Ca3 Mn1 O4 [C2/m, no. 12]; r2SCAN+U; energy above hull: 20 meV/atom; density: 3.81 g/cm³